First-principles data

DFT (r2SCAN) predicts that HfTi$_2$InC in P4/mmm has a Re(ε) at 633 nm of 17 and an imaginary dielectric function ε$_2$(633 nm) of 15.
DFT (r2SCAN) gives Zr2Ta3Ir in P63/mmc a Re(ε) at 633 nm of -4.3 and an imaginary dielectric function ε$_2$(633 nm) of 30.
DFT (r2SCAN) predicts that TaFe$_4$Ni in F$\bar{4}$3m has a Re(ε) at 633 nm of -1.5 and an imaginary dielectric function ε$_2$(633 nm) of 29.
DFT (r2SCAN) predicts that Zr2NbGe6 in C222 has a Re(ε) at 633 nm of 5.9 and an imaginary dielectric function ε$_2$(633 nm) of 28.
DFT (r2SCAN) predicts that Pt$_2$Ga in Pmma has a Re(ε) at 633 nm of -3.8 and an imaginary dielectric function ε$_2$(633 nm) of 36.
DFT (r2SCAN) gives LaCu$_2$Si in P6$_3$/mmc a Re(ε) at 633 nm of -0.24 and an imaginary dielectric function ε$_2$(633 nm) of 14.
DFT (r2SCAN) predicts that HfMoAl in Imma has a Re(ε) at 633 nm of -3.6 and an imaginary dielectric function ε$_2$(633 nm) of 24.
DFT (r2SCAN) predicts that SrMnRuGe$_2$ in I$\bar{4}$m2 has a Re(ε) at 633 nm of 5.3 and an imaginary dielectric function ε$_2$(633 nm) of 15.